Crystal  Space group  Functional  Elastic stiffness c44 [GPa]  Poisson's ratio (Voigt–Reuss–Hill average)  Polycrystalline longitudinal elastic wave velocity v_l [km/s]  Aggregate shear-wave velocity V_S [km/s]  Debye temperature Θ_D from the average sound velocity [K]
Be₄Hg₂Se₃Te₃  P3m1  PET-OMat-S (machine-learned potential)  22.70  0.295  3.690  1.989  229.1